crystal  symmetry  system  method  remark  result
Mn3FePt12  P4/mmm  -  DFT-r2SCAN  -  formation energy -0.46 eV per atom
Nb$_3$Pd$_2$Cu  P4/mmm, No. 123  -  DFT-r2SCAN  -  stiffness matrix element C$_{11}$ 340 GPa; stiffness matrix element C$_{12}$ 113 GPa; stiffness matrix element C$_{13}$ 135 GPa; stiffness matrix element C$_{33}$ 313 GPa; stiffness matrix element C$_{44}$ 109 GPa; stiffness matrix element C$_{66}$ 17.0 GPa
Hf$_6$C$_5$O  C2/m, No. 12  -  DFT-r2SCAN  -  Hf 5d projected DOS at the Fermi level (states/eV per Hf atom) 0.26; C 2p projected DOS at the Fermi level (states/eV per C atom) 0.10; O 2p projected DOS at the Fermi level (states/eV per O atom) 0.076
TmCd$_3$  Cmcm, No. 63  (010) facet, terminated by 2 Cd, with Tm beneath  DFT-r2SCAN  -  out-of-plane displacement of outer cadmium atoms (positive away from the slab centre) -0.09 Å
InAl$_3$P$_4$  P$\bar{4}$3m, No. 215  (110) facet, P-terminated, with 2 Al beneath, from the bulk band edges  DFT-HSE06  -  surface electron affinity 3.73 eV
zircon-type HfSiO$_4$  -  Al$_\text{Si}$-B$_\text{Si}$ pair  DFT-r2SCAN  Al_Si–B_Si can rearrange into a lower defect  pair binding energy (Al$_\text{Si}$′ + B$_\text{Si}^{•}$ ⇌ (Al$_\text{Si}$-B$_\text{Si}$)$^{×}$, positive means attraction) 0.30 eV; pair binding energy (Al$_\text{Si}$′ + B$_\text{Si}^{×}$ ⇌ (Al$_\text{Si}$-B$_\text{Si}$)′, positive means attraction) 0.01 eV; pair binding energy (Al$_\text{Si}$′ + B$_\text{Si}$′ ⇌ (Al$_\text{Si}$-B$_\text{Si}$)′′, positive means attraction) -0.26 eV
Ca$_6$Ni$_2$In  Immm, No. 71  -  DFT-r2SCAN  -  Ca 3d projected DOS at the Fermi level (states/eV per Ca atom) 0.38; Ni 3d projected DOS at the Fermi level (states/eV per Ni atom) 0.38; In 5s projected DOS at the Fermi level (states/eV per In atom) 0.025; In 5p projected DOS at the Fermi level (states/eV per In atom) 0.70
Hg2CdZnTe4  I-42m  temperature: 600, bands: hse06, carriers: holes, doping: 19  perturbation theory (r2SCAN)  -  ε$_∞$ (AMSET input) 10.6
Cs$_2$GeO$_2$S  C2/m, No. 12  -  r2SCAN+rVV10  -  theoretical VBM–CBM gap 3.61 eV
LaCuS$_2$  P2$_1$/c, No. 14  Cu$_\text{La}$  r2SCAN with HSE06 band edges  -  charge-state transition level (-/2-) referenced to the VBM 1.01 eV; charge-state transition level (-/2-) under the CBM 1.19 eV
rutile-type NiF$_2$  -  -  r2SCAN+U  -  magnetization M 0.00 Bohr magnetons per atom
Y2PSe  Cmcm  -  DFT-r2SCAN  -  length of lattice vector a 4.002 Å; unit-cell parameter b 6.924 Å; c 13.67 Å; mass density 5.047 g/cm^3; mean nearest-neighbour (NN) spacing 2.821 Å; mean separation ⟨d⟩ between selenium and its 6 closest neighbors 2.986 Å